Experiment gives TlCl (Pm-3m) a zone-centre LO phonon of 158 cm⁻¹ (infrared reflectivity oscillator fit). r2SCAN+rVV10 predicts that B1 thallium monochloride (remark: has imaginary modes) has a largest imaginary phonon frequency of -29 cm^-1, a largest phonon frequency in the Brillouin zone of 168 cm^-1 and a highest zone-center longitudinal optical phonon frequency of 168 cm^-1. r2SCAN gives lutetium digermanate (Lu<sub>2</sub>Ge<sub>2</sub>O<sub>7</sub>) in #12 (remark: has imaginary modes) a largest imaginary phonon frequency of -44 cm^-1, a largest phonon frequency in the Brillouin zone of 1029 cm^-1 and a highest zone-center longitudinal optical phonon frequency of 1028 cm^-1. r2SCAN predicts that Cu<sub>8</sub>O<sub>8</sub>(NO<sub>3</sub>) in #42 (remark: has imaginary modes) has a largest imaginary phonon frequency of -40 cm^-1. r2SCAN gives gallium metaphosphate (GaP<sub>3</sub>O<sub>9</sub>) in #9 (remark: has imaginary modes) a largest imaginary phonon frequency of -19 cm^-1, a largest phonon frequency in the Brillouin zone of 1342 cm^-1 and a highest zone-center longitudinal optical phonon frequency of 1342 cm^-1. r2SCAN+U predicts that Mn2ZrO6 in C2/m (remark: has imaginary modes) has a largest imaginary phonon frequency of -135 cm^-1 and a largest phonon frequency in the Brillouin zone of 797 cm^-1. r2SCAN+rVV10 gives Se in C2221 (remark: has imaginary modes) a largest imaginary phonon frequency of -30 cm^-1 and a largest phonon frequency in the Brillouin zone of 297 cm^-1. r2SCAN gives LiGdCr2O8 in I-4m2 (remark: has imaginary modes) a largest imaginary phonon frequency of -91 cm^-1, a largest phonon frequency in the Brillouin zone of 1023 cm^-1 and a highest zone-center longitudinal optical phonon frequency of 1013 cm^-1. r2SCAN gives BiSc<sub>3</sub>(BO<sub>3</sub>)<sub>4</sub> in #155 (remark: has imaginary modes) a largest imaginary phonon frequency of -63 cm^-1, a largest phonon frequency in the Brillouin zone of 1402 cm^-1 and a highest zone-center longitudinal optical phonon frequency of 1402 cm^-1.